Computed values

r2SCAN+rVV10 gives AuNbSbTe4 (P2_1/c) a unit cell volume (Z = 4) of 808.9 Å³. SevenNet-l3i5 (machine-learned potential) gives CrMnSb2 (Pnnm) a unit cell volume of 160.2 Å³, a number of formula units Z of 2 and a volume per atom of 20.03 Å³. r²SCAN predicts that RbSnSb (P3m1) has a unit cell volume of 117.4 Å³ and a number of atoms in the cell of 3. r²SCAN gives V11Mn8Al5 (C2/m) a unit cell volume of 656.6 Å³ and a number of formula units Z of 2. PET-OMat-S (machine-learned potential) gives tetrataenite (NiFe) a unit cell volume of 22.38 Å³ and a number of formula units Z of 1. GGA-PBEsol gives silver aluminum disulfide (Pna2_1) a unit cell volume (16 atoms) of 331.7 Å³ and a volume per atom of 20.73 Å³. PET-MAD-S 1.6 (machine-learned potential) gives Si2GeSn (P2/m) a unit cell volume of 193.4 Å³ and a number of formula units Z of 2. PET-MAD-S 1.6 (machine-learned potential) predicts that Hf2PdGe2 (P4/mbm) has a unit cell volume of 173.8 Å³ and a number of atoms in the cell of 10. r²SCAN gives ErRh2Ge2 (I4/mmm) a unit cell volume (10 atoms) of 171.5 Å³. MACE-MPA-0+D3(BJ) (machine-learned potential) predicts that In4Se3S (P3m1) has a unit cell volume of 235.3 Å³ and a number of formula units Z of 1. r²SCAN gives CsRb3P2O7 (C2/m) a unit cell volume of 476.1 Å³ and a number of formula units Z of 2. PET-OMat-S (machine-learned potential) gives Li2CdGeTe4 (I-42m) a unit cell volume (Z = 2) of 510.8 Å³.